Calculated properties

Pb2TbUS6 [R3] by r2SCAN+rVV10 -> electron eff. mass (ab plane) 4.7 m0, effective mass of electrons along the crystallographic c axis 16 m0
LaBiO3 [R-3] by DFT-r2SCAN -> electron eff. mass (ab plane) 1.2 m0, effective mass of electrons along the crystallographic c axis 0.42 m0
C₄H₈ClNO₂S [No. 14] by r2SCAN+rVV10 -> electron mass parallel to the b-axis 4.7 m0, effective mass of electrons along the crystallographic c axis 6.4 m0
AlCsH [No. 166] by r2SCAN+rVV10 -> electron eff. mass (ab plane) 0.029 m0, effective mass of electrons along the crystallographic c axis 0.92 m0
In₂Cs₄S₅ [No. 2] by r2SCAN+rVV10 -> effective mass of electrons at an angle of 7° to the normal of the ab plane 0.33 m0, conduction-band effective mass at 4° from [11̄0] 0.40 m0, conduction-band effective mass at 17° from [110] 0.47 m0
Li2MgHgF8 [Cmmm] by DFT-r2SCAN -> effective mass of electrons along the crystallographic c axis 3.1 m0, electron mass parallel to the b-axis 8.4 m0, effective mass of electrons along the crystallographic a axis 12 m0
AgZn3F8 [Cm] by DFT-r2SCAN -> conduction-band effective mass at 8° from [101] 4.5 m0, electron mass parallel to the b-axis 6.4 m0, conduction-band effective mass at 28° from [101̄] 21 m0
CaPbC₂O₆ [No. 148] by DFT-r2SCAN -> electron eff. mass (ab plane) 1.1 m0, effective mass of electrons along the crystallographic c axis 12 m0
HgCu₂GeSe₂S₂ [No. 42] by DFT-r2SCAN -> effective mass of electrons along the crystallographic c axis 0.090 m0, electron mass parallel to the b-axis 0.095 m0, effective mass of electrons along the crystallographic a axis 0.12 m0
LuLi₃As₂ [No. 164] by DFT-r2SCAN -> electron eff. mass (ab plane) 0.31 m0, effective mass of electrons along the crystallographic c axis 0.52 m0
ZnCsH₃ [No. 14] by DFT-r2SCAN -> electron mass parallel to the b-axis 0.30 m0, electron effective mass at 6° from the c axis 0.77 m0, electron effective mass at 6° from the normal to the bc plane 15 m0
CaAsO₂Cl [No. 11] by DFT-r2SCAN -> electron mass parallel to the b-axis 0.40 m0, conduction-band effective mass at 3° from [101̄] 1.4 m0, conduction-band effective mass at 2° from [101] 7.8 m0